First-principles data

1. PbSe2 in I4/mcm: r2SCAN+rVV10 (remark: has imaginary modes) frequency of the most unstable phonon mode -20 1/cm